Calculated properties

[PET-OMAD-S (machine-learned potential)] BaPbIn2N2 [Imma]: lowest optical phonon frequency at Γ (imaginary shown as negative) = -216.0 cm⁻¹
[r2SCAN+rVV10] Rb2PbNpS4 [P2/m], 237Np Mössbauer effect: δ(Np) relative to NpAl2 = -2 mm/s
[r2SCAN+U] Bi2ZnCrO6 [P1]: calculated energy band gap = 0.61 eV
[LDA] Al2NP [Pmc21]: effective mass of electrons = 0.26 m₀
[HSE06] CaMnIn4O8 [R3m]: calculated smallest direct gap = 0.60 eV
[r2SCAN with HSE06 band edges] Bi2Mo3O12 [P21/c], interstitial Bi (remark: further charges may be stable): photoluminescence linewidth at 300 K for recombination of a valence-band hole with the defect in charge state +2 = 0.63 eV
[GGA-PBEsol] Tl2HSeBr [P2_1/m]: directional harmonic mean hole mass ⟨1/mh*⟩⁻¹ = 0.527 m₀, frequency of the highest optical mode at Γ in the computed cell = 2206 cm⁻¹
[GGA-PBEsol] Nb4Mn6NiBe [P-3m1]: mass density = 8.54 g/cm³, E_hull (compound itself excluded from the hull) = -3 meV per atom, electronic density of states at the Fermi level N(EF) = 0.57 per eV per atom